Computed values

Mg₂ZrPd₃ (space group P3̄m1, #164)
functional: r2SCAN meta-GGA
remark: metallic, and in good metals electrons carry most of the heat
P-wave velocity VP: 4.60 km/s
transverse sound velocity: 2.04 km/s
Debye-averaged speed of sound: 2.31 km/s
T_Debye: 268 K
κ_min: 0.73 W/m-K

ordered InTe₀.₅Se₀.₅ (space group P6̄m2, #187), hole-type charge carriers
functional: r²SCAN+SOC
remark: The undoped crystal's own electrons and holes change the coefficient by 10 μV/K or more up to 10¹⁸ per cm³ at 600 K and up to 10¹⁹ at 900 K, and the second set's often at heavier doping and lower temperature too. Those values, of which some even have their sign reversed, hang on the gap, and on giving electrons and holes the same relaxation time. r2SCAN usually makes a gap too narrow. HSE06 gives these bands a gap of 0.59 eV
Seebeck coefficient α for a doping density of 1e+18/cm³ at 600 K: 305 μV K⁻¹
Seebeck coefficient α for a doping density of 1e+19/cm³ at 600 K: 272 μV K⁻¹
Seebeck coefficient α for a doping density of 1e+20/cm³ at 600 K: 110 μV K⁻¹

Pt₂Ag₃Au₃ (space group Fmmm, #69)
functional: EAM (force field)
G_VRH: 39.09 GPa
polycrystalline Young's modulus (Hill): 108.5 GPa
ω_max(Γ) of the simulation cell: 192.0 cm^-1
VRH Poisson's ratio: 0.388
polycrystalline P-wave velocity: 3.561 km/s
aggregate shear-wave velocity VS: 1.525 km/s

Pd4Zn3Al (space group I4/mmm)
functional: DFT-LDA
mean atomic volume: 13.4 Å^3/atom

ZnS (space group P6₃mc, #186), +3% biaxial strain in the (0001) plane
functional: HSE06@PBE
calculated Eg: 2.92 eV
experiment: unstrained ZnS (β (cubic)): band gap 3.6 eV (direct)

2H-MoSeS
functional: r²SCAN and r²SCAN+rVV10
remark: signs depend on the cell's orientation
Pockels coefficient r33: 5.17 pm/V
Pockels coefficient r51: 0.18 pm/V
Pockels coefficient r13: 0.12 pm/V

Pr2Ni2Cd (space group P4/mbm)
functional: r2SCAN meta-GGA
shear modulus of elasticity: 27.0 GPa
modulus of elasticity: 71.8 GPa
Poisson's ratio (μ): 0.33
density: 7.78 g/cc
bulk modulus B: 70.2 GPa
elastic anisotropy (universal index): 0.68

ZnTiO₃ (space group Pnma, #62)
functional: r2SCAN meta-GGA
density: 5.403 g/cc
average nearest-neighbor distance: 1.967 Å
cell length a: 5.197 Å
b-axis length: 7.491 Å
unit cell dimension c: 5.091 Å
⟨dNN⟩ (Ti site, 6-fold coordination): 1.963 Å
experiment: ZnTiO3 (R-3): density 5.16 g/cm³